Computed values

compound	space group	case	functional	remark	result	expt.
HfO2/PtSr interface	-	-	r2SCAN meta-GGA	a learned potential made the glass	vacuum work function of the electrode cleaved from the insulator 2.49 eV; unrelaxed interfacial separation energy per unit area 2.34 J m⁻²	-
TlAcCl4	Pnma	-	r2SCAN+rVV10	-	6s-projected electron count per Tl site in the occupied bands 1.9; occupied Tl 6s band center relative to the valence band maximum -2.84 eV; 6p-projected electron count per Tl site in the occupied bands 0.7; 6d-projected electron count per Ac site in the occupied bands 1.6; 5f-projected electron count per Ac site in the occupied bands 0.4; occupied Ac 5f band center relative to the valence band maximum -2.40 eV	-
Y3Rh7Zn2	R-3m	-	r2SCAN meta-GGA	-	reflectivity for light of wavelength 450 nm 60 %; reflectivity for light of wavelength 550 nm 63 %; reflectivity for light of wavelength 633 nm 64 %; reflectivity for light of wavelength 650 nm 63 %	-
ordered Mg0.2Cd0.2Zn0.6Se	#160	-	HSE06 hybrid DFT	-	theoretical minimum vertical gap between the valence and conduction bands 2.04 eV; theoretical fundamental gap including spin–orbit effects 1.89 eV	-
CuS4V2	#44	at a pressure of 20 GPa	r2SCAN meta-GGA	without LO-TO splitting	highest Γ-point phonon frequency 507 cm⁻¹	-
CsK2RbSb2Zn	#160	-	DFT (PBEsol)	-	wavenumber of the lowest-lying optical phonon at the Brillouin zone centre (negative if imaginary) 20.85 cm⁻¹	-
YbRh2SiP	I4mm	-	r2SCAN meta-GGA	-	principal EFG component Vzz at the Rh site -1.43 ×10²¹ V/m²; Rh quadrupolar asymmetry parameter ηQ 0.44; principal EFG component Vzz at the Si site 1.54 ×10²¹ V/m²; Si quadrupolar asymmetry parameter ηQ 0.00; principal EFG component Vzz at the P site 1.93 ×10²¹ V/m²; P quadrupolar asymmetry parameter ηQ 0.00	-
BMg3N3	#123	C_N center, at (0, 0, 0.33), Wyckoff 2g, synthesis conditions most conducive to this defect	r2SCAN with HSE06 band edges	further charges may be stable	formation energy in the -1 charge state with the Fermi level at the valence band maximum 1.17 eV	-
RuSc2Zn2	#139	-	r2SCAN meta-GGA	-	modulus of rigidity 52.8 GPa; modulus of elasticity 135 GPa; Poisson's coefficient ν 0.28; D_calc 6.30 g/cm^3; bulk modulus 98.4 GPa; universal anisotropy 0.83	-
C10H12N2O11S2U	#2	-	r2SCAN+rVV10	-	principal EFG component Vzz at the U site 96.5 ×10²¹ V/m²; U quadrupolar asymmetry parameter ηQ 0.00	-
InNbO6Sr2	#14	(10-1) facet, top layer O, then O and O	r2SCAN meta-GGA	-	position of filled surface states above the valence band edge 0.77 eV; bulk CBM minus lowest unoccupied surface-state energy 0.40 eV; tensile surface stress τ averaged over in-plane directions 1.2 N/m	-
B3 OZn	-	uniaxial [001] strain of +2.4%	rSCAN	-	theoretical bandgap 1.10 eV	unstrained OZn (zinc blende, F-43m): band gap 3.27 eV
C14H21BrO3	#4	-	HSE06 hybrid DFT	-	theoretical minimum vertical gap between the valence and conduction bands 5.78 eV; theoretical fundamental gap including spin–orbit effects 5.75 eV	-
Ge2InPt7	#139	-	r2SCAN with the coupling to phonons	-	Sommerfeld constant γ from r2SCAN 11.03 mJ/(mol K²)	-
Ga3LaPd	#63	-	r2SCAN meta-GGA	-	volume 19.7 Å3/atom	-
CrF4In2	#10	-	r2SCAN+U+rVV10	-	Drude plasma energy ħΩ_p 2.67 eV; rms electron group velocity at EF 6.37 ×10⁵ m/s; product of electrical resistivity ρ and carrier mean free path λ 47.8 ×10⁻¹⁶ Ω m²; smallest intraband plasma frequency 0.53 eV; largest principal plasma frequency 3.43 eV; ρλ along the most favorable axis 28.4 ×10⁻¹⁶ Ω m²	-